Compound, Symmetry, Functional, Result
antiperovskite Ca₃PbO, -, MACE-MPA-0 (machine-learned potential), unit cell volume (5 atoms) 118.1 Å³
hexagonal dimanganese nitride, No. 194, vdW-DF-cx, unit cell volume (6 atoms) 51.25 Å³
In2Se5, I4/m, r2SCAN, unit cell volume (Z = 2) 393.1 Å³; volume per atom 28.08 Å³
tetragonal In3 P2 Sb1, No. 119, SevenNet-0 (machine-learned potential), unit cell volume (12 atoms) 355.0 Å³
trigonal molybdenum ruthenium hydride Mo₂RuH₂, No. 156, r2SCAN, unit cell volume 96.90 Å³; number of formula units Z 2
orthorhombic Fe-Co-Ni compound Fe₂CoNi, No. 47, MACE-MPA-0 (machine-learned potential), unit cell volume (Z = 1) 45.91 Å³
hexagonal Ti-V-Fe compound Ti₂VFe₃, No. 194, PBEsol, unit cell volume (12 atoms) 149.6 Å³
trigonal Al1 As1 In2 Sb2, No. 156, PBEsol, volume of the unit cell 184.1 Å³; number of atoms in the cell 6
rhombohedral calcium iridium arsenide Ca₂Ir₃As, No. 166, SevenNet-l3i5 (machine-learned potential), "volume of the unit cell (hexagonal axes, Z = 3) 329.2 Å³"
Ba2La2O2Se3, C2/m, r2SCAN, conventional cell volume 503.3 Å³; number of formula units Z 2
rhombohedral Hg4 Se3 Sn1 Te2, No. 160, PET-OMAD-S (machine-learned potential), "volume of the unit cell (hexagonal axes, 30 atoms) 750.4 Å³"
rhombohedral sodium silver fluoride NaAgF₂, No. 166, LDA, "cell volume V (hexagonal axes, Z = 3) 165.6 Å³; volume per atom 13.80 Å³"
monoclinic B2 O13 Si5, No. 5, r2SCAN+rVV10, cell volume V (Z = 2) 550.4 Å³
orthorhombic niobium bismuth telluride Nb₅Bi₂Te₂, No. 53, r2SCAN+rVV10, cell volume V 437.8 Å³; number of formula units Z 2
B2 MgLa, Pm-3m, PBE, volume of the unit cell 62.35 Å³; number of formula units Z 1
fcc rhodium, -, PBEsol, volume of the unit cell 54.16 Å³; number of atoms in the cell 4
monoclinic Pt3 S1 Se9 Sn2, No. 8, r2SCAN+D3(BJ), cell volume (Z = 2) 690.5 Å³
MnPtNi4, Cmmm, r2SCAN, cell volume V (12 atoms) 142.9 Å³; volume per atom 11.90 Å³
monoclinic vanadium molybdenum carbide V₂Mo₂C₃, No. 12, r2SCAN, volume of the unit cell 148.0 Å³; number of formula units Z 2; volume per atom 10.57 Å³
monoclinic Hf1 O8 Si2 Sn1, No. 3, r2SCAN, unit cell volume (12 atoms) 131.0 Å³
orthorhombic yttrium chromium sulfide YCrS₃, No. 62, r2SCAN+rVV10, unit cell volume (20 atoms) 376.4 Å³
rhombohedral Al1 As4 Ga4 N1, No. 160, PBEsol, cell volume (hexagonal axes) 613.3 Å³; number of atoms in the cell 30; volume per atom 20.44 Å³
1T-Li₂NiO₂, -, MACE-MPA-0 (machine-learned potential), unit cell volume (Z = 1) 43.54 Å³
orthorhombic B2 C2 Cd1, No. 58, PBEsol, unit cell volume (10 atoms) 106.7 Å³; volume per atom 10.67 Å³